[r2SCAN+U] MnP4O12 (space group P21): electron effective mass = 9.40 m0
[r2SCAN] rhombohedral Nb2O11P2Sr (space group R-3m): valence-band separation E_v1 − E_v2 = 0.00 eV
[r2SCAN] CrFeNi2B4 (space group Pmm2): bulk elastic modulus = 269 GPa
[r2SCAN] Sc2MgNb (space group Cmmm): ratio of absorption cross-section to particle volume for a small sphere suspended in water at wavelengths of 400 to 700 nm = 18 μm²/μm³, ratio of absorption cross-section to particle volume for a small sphere suspended in water at wavelengths of 700 to 1350 nm = 5.3 μm²/μm³
[WC] ScAlPAs (space group P3m1): calculated VBM–CBM gap = 1.39 eV
[r2SCAN] KNaLiAs (space group Pmn21): total magnetic moment per atom = 0.00 μB per atom
[rev-vdW-DF2] orthorhombic Cs2LiSb (space group Cmcm), (010) surface plane, 13.1 Å thick: calculated VBM–CBM gap = 0.00 eV
[r2SCAN+rVV10] Fm-3m Ag(111) on P-3m1 Pd3P2S8(0001) (remark: this method failed a lab check: work of separation): work of separation = 0.24 J m⁻²